1. PtZn2O4 (P4_322, no. 95): r²SCAN shifted to the HSE06 gap long-wavelength limit of the optical refractive index n∞ 2.26, high-frequency relative permittivity 5.10, refractive index at a wavelength of 589 nm 2.34, optical birefringence (λ → ∞) 0.009, optical anisotropy Δn (589 nm) 0.016, Abbe no. 19
2. RaLi2SiS4 (I-42m, no. 121): r²SCAN shifted to the HSE06 gap long-wavelength limit of the optical refractive index n∞ 2.07, high-frequency relative permittivity 4.30, refractive index at a wavelength of 589 nm 2.14, optical birefringence (λ → ∞) 0.000, optical anisotropy Δn (589 nm) 0.001, Abbe no. 25